First-principles data

TbB12 (Fm-3m) by DFT-r2SCAN => terbium 5d density of states at the Fermi energy per eV per terbium atom 0.21, boron 2p density of states at the Fermi energy per eV per boron atom 0.059
Zr3Pt2AuZn3 (P-62m) by DFT-r2SCAN => zirconium 4d density of states at the Fermi energy per eV per zirconium atom 1.00, platinum 5d density of states at the Fermi energy per eV per platinum atom 0.18, gold 5d density of states at the Fermi energy per eV per gold atom 0.072, zinc 3d density of states at the Fermi energy per eV per zinc atom 0.009
ScNiB4 (Pbam) by DFT-r2SCAN => scandium 3d density of states at the Fermi energy per eV per scandium atom 0.39, nickel 3d density of states at the Fermi energy per eV per nickel atom 0.65, boron 2p density of states at the Fermi energy per eV per boron atom 0.16
MgPtAg2 intermetallic (P4/mmm, #123) by DFT-r2SCAN => platinum 5d density of states at the Fermi energy per eV per platinum atom 0.16, silver 4d density of states at the Fermi energy per eV per silver atom 0.043
CaPdGa2Al4 intermetallic (P4/mmm, #123) by DFT-r2SCAN => calcium 3d density of states at the Fermi energy per eV per calcium atom 0.25, palladium 4d density of states at the Fermi energy per eV per palladium atom 0.067, gallium 4s density of states at the Fermi energy per eV per gallium atom 0.023, gallium 4p density of states at the Fermi energy per eV per gallium atom 0.27, aluminum 3p density of states at the Fermi energy per eV per aluminum atom 0.26
LaYGaSi (lanthanum yttrium gallium silicide) (Amm2, #38) by DFT-r2SCAN => lanthanum 5d density of states at the Fermi energy per eV per lanthanum atom 0.71, lanthanum 4f density of states at the Fermi energy per eV per lanthanum atom 0.055, yttrium 4d density of states at the Fermi energy per eV per yttrium atom 0.78, gallium 4s density of states at the Fermi energy per eV per gallium atom 0.017, gallium 4p density of states at the Fermi energy per eV per gallium atom 0.26, silicon 3p density of states at the Fermi energy per eV per silicon atom 0.11
Ti2AuC (Cmcm) by DFT-r2SCAN => titanium 3d density of states at the Fermi energy per eV per titanium atom 1.03, gold 5d density of states at the Fermi energy per eV per gold atom 0.13, carbon 2p density of states at the Fermi energy per eV per carbon atom 0.068
Ti3Mn2Ag (P4/mmm) by DFT-r2SCAN => titanium 3d density of states at the Fermi energy per eV per titanium atom 0.53, manganese 3d density of states at the Fermi energy per eV per manganese atom 0.44, silver 4d density of states at the Fermi energy per eV per silver atom 0.081
Sr2LaNpP4 (strontium lanthanum neptunium phosphide) (P2/m, #10) by r2SCAN+rVV10 => strontium 4d density of states at the Fermi energy per eV per strontium atom 0.075, lanthanum 5d density of states at the Fermi energy per eV per lanthanum atom 0.18, lanthanum 4f density of states at the Fermi energy per eV per lanthanum atom 0.022, neptunium 6d density of states at the Fermi energy per eV per neptunium atom 0.065, neptunium 5f density of states at the Fermi energy per eV per neptunium atom 0.73, phosphorus 3p density of states at the Fermi energy per eV per phosphorus atom 0.14
SmGa intermetallic (Cmcm, #63) by DFT-r2SCAN => samarium 5d density of states at the Fermi energy per eV per samarium atom 0.90, gallium 4s density of states at the Fermi energy per eV per gallium atom 0.009, gallium 4p density of states at the Fermi energy per eV per gallium atom 0.38
Ba2AlBiSb (barium aluminum bismuth antimonide) (Pmmn, #59) by r2SCAN+rVV10 => barium 5d density of states at the Fermi energy per eV per barium atom 0.30, aluminum 3p density of states at the Fermi energy per eV per aluminum atom 0.45, bismuth 6s density of states at the Fermi energy per eV per bismuth atom 0.030, bismuth 6p density of states at the Fermi energy per eV per bismuth atom 0.17, antimony 5s density of states at the Fermi energy per eV per antimony atom 0.002, antimony 5p density of states at the Fermi energy per eV per antimony atom 0.090
HfAlSi (Cmcm) by DFT-r2SCAN => hafnium 5d density of states at the Fermi energy per eV per hafnium atom 0.73, aluminum 3p density of states at the Fermi energy per eV per aluminum atom 0.26, silicon 3p density of states at the Fermi energy per eV per silicon atom 0.084
Sr2Au4ZnGa3 intermetallic (P-4m2, #115) by DFT-r2SCAN => strontium 4d density of states at the Fermi energy per eV per strontium atom 0.63, gold 5d density of states at the Fermi energy per eV per gold atom 0.11, zinc 3d density of states at the Fermi energy per eV per zinc atom 0.008, gallium 4s density of states at the Fermi energy per eV per gallium atom 0.066, gallium 4p density of states at the Fermi energy per eV per gallium atom 0.70
TiRhZn2 intermetallic (P2_1/m, #11) by DFT-r2SCAN => titanium 3d density of states at the Fermi energy per eV per titanium atom 1.13, rhodium 4d density of states at the Fermi energy per eV per rhodium atom 0.50, zinc 3d density of states at the Fermi energy per eV per zinc atom 0.015
Mg7Pt2Au2 intermetallic (Imm2, #44) by DFT-r2SCAN => platinum 5d density of states at the Fermi energy per eV per platinum atom 0.12, gold 5d density of states at the Fermi energy per eV per gold atom 0.036
Ca2IrCu3Ge4 (calcium iridium copper germanide) (P-4m2, #115) by DFT-r2SCAN => calcium 3d density of states at the Fermi energy per eV per calcium atom 0.31, iridium 5d density of states at the Fermi energy per eV per iridium atom 0.60, copper 3d density of states at the Fermi energy per eV per copper atom 0.11, germanium 4s density of states at the Fermi energy per eV per germanium atom 0.051, germanium 4p density of states at the Fermi energy per eV per germanium atom 0.36
LaScMgSn2 intermetallic (I-4m2, #119) by DFT-r2SCAN => lanthanum 5d density of states at the Fermi energy per eV per lanthanum atom 0.59, lanthanum 4f density of states at the Fermi energy per eV per lanthanum atom 0.067, scandium 3d density of states at the Fermi energy per eV per scandium atom 0.66, tin 5s density of states at the Fermi energy per eV per tin atom 0.013, tin 5p density of states at the Fermi energy per eV per tin atom 0.14
TaPtTe5 (tantalum platinum telluride) (Cmcm, #63) by r2SCAN+rVV10 => platinum 5d density of states at the Fermi energy per eV per platinum atom 0.098, tantalum 5d density of states at the Fermi energy per eV per tantalum atom 0.16, tellurium 5s density of states at the Fermi energy per eV per tellurium atom 0.008, tellurium 5p density of states at the Fermi energy per eV per tellurium atom 0.21
Zr2B (C2/m) by DFT-r2SCAN => zirconium 4d density of states at the Fermi energy per eV per zirconium atom 0.46, boron 2p density of states at the Fermi energy per eV per boron atom 0.11
Cu6AgSn (P-6m2) by DFT-r2SCAN => copper 3d density of states at the Fermi energy per eV per copper atom 0.086, silver 4d density of states at the Fermi energy per eV per silver atom 0.042, tin 5s density of states at the Fermi energy per eV per tin atom 0.070, tin 5p density of states at the Fermi energy per eV per tin atom 0.41
Heusler VFe2Ge by DFT-r2SCAN => iron 3d density of states at the Fermi energy per eV per iron atom 0.40, vanadium 3d density of states at the Fermi energy per eV per vanadium atom 0.35, germanium 4s density of states at the Fermi energy per eV per germanium atom 0.008, germanium 4p density of states at the Fermi energy per eV per germanium atom 0.10
RbCuScSe3 (rubidium copper scandium selenide) (P2_1/m, #11) by r2SCAN+rVV10 => copper 3d density of states at the Fermi energy per eV per copper atom 0.67, scandium 3d density of states at the Fermi energy per eV per scandium atom 0.14, selenium 4p density of states at the Fermi energy per eV per selenium atom 0.58
Hf2TiN2 (hafnium titanium nitride) (Pnma, #62) by DFT-r2SCAN => hafnium 5d density of states at the Fermi energy per eV per hafnium atom 0.40, titanium 3d density of states at the Fermi energy per eV per titanium atom 0.68, nitrogen 2p density of states at the Fermi energy per eV per nitrogen atom 0.073
La2MnRh4Ge3 (lanthanum manganese rhodium germanide) (P-4m2, #115) by DFT-r2SCAN => lanthanum 5d density of states at the Fermi energy per eV per lanthanum atom 0.69, lanthanum 4f density of states at the Fermi energy per eV per lanthanum atom 0.082, manganese 3d density of states at the Fermi energy per eV per manganese atom 0.40, rhodium 4d density of states at the Fermi energy per eV per rhodium atom 0.44, germanium 4s density of states at the Fermi energy per eV per germanium atom 0.046, germanium 4p density of states at the Fermi energy per eV per germanium atom 0.46
ScPd2Si2 (scandium palladium silicide) (P4/nmm, #129) by DFT-r2SCAN => scandium 3d density of states at the Fermi energy per eV per scandium atom 0.86, palladium 4d density of states at the Fermi energy per eV per palladium atom 0.34, silicon 3p density of states at the Fermi energy per eV per silicon atom 0.39
Zr2Fe12P7 (P-6) by DFT-r2SCAN => zirconium 4d density of states at the Fermi energy per eV per zirconium atom 0.19, iron 3d density of states at the Fermi energy per eV per iron atom 0.37, phosphorus 3p density of states at the Fermi energy per eV per phosphorus atom 0.035
Sc4RuZn3 intermetallic (P4/mmm, #123) by DFT-r2SCAN => scandium 3d density of states at the Fermi energy per eV per scandium atom 0.83, ruthenium 4d density of states at the Fermi energy per eV per ruthenium atom 0.20, zinc 3d density of states at the Fermi energy per eV per zinc atom 0.017
ZrNi4 (Imma) by DFT-r2SCAN => zirconium 4d density of states at the Fermi energy per eV per zirconium atom 0.19, nickel 3d density of states at the Fermi energy per eV per nickel atom 0.51
Ba3Ag4Al7 intermetallic (C2/m, #12) by DFT-r2SCAN => barium 5d density of states at the Fermi energy per eV per barium atom 0.57, silver 4d density of states at the Fermi energy per eV per silver atom 0.050, aluminum 3p density of states at the Fermi energy per eV per aluminum atom 0.37
Y2CBi (P6_3/mmc, #194) by DFT-r2SCAN => yttrium 4d density of states at the Fermi energy per eV per yttrium atom 0.36, carbon 2p density of states at the Fermi energy per eV per carbon atom 0.014, bismuth 6s density of states at the Fermi energy per eV per bismuth atom 0.009, bismuth 6p density of states at the Fermi energy per eV per bismuth atom 0.30
WCrSi2 (P4mm) by DFT-r2SCAN => tungsten 5d density of states at the Fermi energy per eV per tungsten atom 0.33, chromium 3d density of states at the Fermi energy per eV per chromium atom 0.56, silicon 3p density of states at the Fermi energy per eV per silicon atom 0.068
Ba2AuGa intermetallic (R3m, #160) by r2SCAN+rVV10 => barium 5d density of states at the Fermi energy per eV per barium atom 0.66, gold 5d density of states at the Fermi energy per eV per gold atom 0.071, gallium 4s density of states at the Fermi energy per eV per gallium atom 0.031, gallium 4p density of states at the Fermi energy per eV per gallium atom 0.71